Calculated properties

BaP2PbS6 in Pc, #7 / r2SCAN+rVV10 / ΔEf -0.97 eV atom⁻¹